Computed values

LaB4 (#127); MACE-MPA-0 (a learned potential that was trained on PBE), at its own relaxed structure and not DFT's; volume of the conventional unit cell: 224.4 Å³; number of atoms in the cell: 20
SrMg31Ru32P32 (#8); DFT (r2SCAN); volume of the conventional unit cell: 2826 Å³; number of atoms in the cell: 192
CoCu (#123); DFT (PBE); cell volume V: 22.97 Å³; number of atoms in the cell: 2
CoNi6Cu (#123); DFT (r2SCAN); cell volume V: 85.20 Å³; number of atoms in the cell: 8